Simulation summary

CdPbF6 in #148, using the ZnPbF6 cell parameters
functional: r2SCAN meta-GGA
remark: without LO-TO splitting
highest Γ-point phonon frequency: 555 cm-1